First-principles data

Ga5N2As3 (space group R3m) by PBEsol+D3 -> unit cell volume (hexagonal axes) 539.0 Å³, number of atoms in the cell 30